DFT results

formula, symmetry, theory, cell volume [Å³], number of formula units Z, volume per atom [Å³]
Nb-Mo-Ru-Co compound NbMoRuCo, Pmmm, MACE-MPA-0 (machine-learned potential), 58.26, 1, 14.57